| compound | system | method | remark | metastable transition level above valence band (-1/-2) [eV] |
|---|---|---|---|---|
| alpha-quartz SiO2 | nearest-neighbor B_{Si}–Cu_{i} pair | r2SCAN meta-GGA | the host may rearrange around B_Si–Cu_i(-2) | 5.30 |